With r²SCAN+rVV10, we obtain for CaLa<sub>2</sub>SbN [P4/mmm] a reflectivity (450 nm) of 28 %, a reflectivity (550 nm) of 13 %, a reflectivity (633 nm) of 21 % and a reflectivity (650 nm) of 29 %. Calculations on Ti<sub>6</sub>MnSe<sub>2</sub> [P-62m] with r2SCAN yield a bulk modulus B of 129 GPa. With r2SCAN, we obtain for CaScPt [Pnma] an average Bader volume of Ca of 14.8 Å3, an average Bader volume of Sc of 13.2 Å3 and an average Bader volume of Pt of 41.8 Å3. Calculations on CaCo2SiSb [I4mm] with PBEsol yield a frequency of the lowest Γ-point optical mode (negative values denote imaginary frequencies) of 147.4 cm⁻¹. Calculations on V<sub>7</sub>Ru [Im-3m] with r2SCAN yield an average Bader volume of V of 12.2 Å3 and an average Bader volume of Ru of 20.2 Å3. Calculations on Pb3Zn3W2O12 [Ia-3d] with r²SCAN+U yield a volume per atom of 13 Å^3/atom. With diffusion Monte Carlo on cohesion (with LDA's fixed nodes, against r²SCAN), we obtain for Ba<sub>3</sub>CaO<sub>4</sub> [Amm2] a diffusion Monte Carlo correction to the cohesive energy of -0.16 eV per atom. Calculations on BaNi<sub>9</sub>P<sub>5</sub> [P6<sub>3</sub>/mmc] with r2SCAN (remark: metallic, and in good metals electrons carry most of the heat) yield a ratio of bulk to shear moduli (K/G) of 2.19, a longitudinal speed of sound of 6.27 km/s, a transverse elastic wave velocity v<sub>t</sub> of 3.34 km/s, an average acoustic velocity of 3.73 km/s, a Debye temperature of 472 K and an amorphous limit of the lattice thermal conductivity of 1.3 W/m·K.